ordered Mg0.5Cd0.5O in Cm, Li substituting for Cd (Li_Cd), site 2a: 0.75 0 0.23 by r2SCAN with HSE06 band edges -> zero-phonon line (ZPL) for electron capture at q = 0 1.38 eV, Franck-Condon shift dFC for capture of an electron by a center of charge 0 0.83 eV, average phonon energy for electron capture in charge state 0 46 meV, lower bound on the Huang–Rhys factor S for electron capture in charge state 0 18.1, classical electron capture barrier for charge state 0 0.09 eV
inverse trirutile Cr2WO6 in P42/mnm by r2SCAN+U -> B0 233 GPa
1T'-TaTe2 in C2/m by r2SCAN+D4 -> photon-energy span of the hyperbolic band 0.00 eV, C* value in CIELAB colour space 4, L* colour parameter 69, CIELAB a* 0.00, CIELAB b* 4, minimum principal-axis plasma energy ħω_p,min 1.37 eV
MoFeO3 in R3c by r2SCAN+U -> modulus of elasticity in shear 74 GPa, Young's modulus of elasticity 199 GPa
Al6GaAg5 in C2/m by r2SCAN meta-GGA -> mean atomic volume 16.5 Å3/atom
InNbO4 in C2/m, O vacancy, site 4i at 0.13 0 0.99 by r2SCAN with HSE06 band edges -> no. of unpaired e⁻ (charge +2) 0.00, no. of unpaired e⁻ (charge 0) 0.00, no. of unpaired e⁻ (charge -1) 1
CoVSrP2 in I-4m2 by DFT (PBEsol) -> E_f -0.88 eV/atom
Pd5BaSb3 in Cmcm by r2SCAN meta-GGA -> Ba 5d PDOS at EF (states/eV/Ba atom) 0.38, Pd 4d PDOS at EF (states/eV/Pd atom) 0.29, Sb 5s PDOS at EF (states/eV/Sb atom) 0.040, Sb 5p PDOS at EF (states/eV/Sb atom) 0.48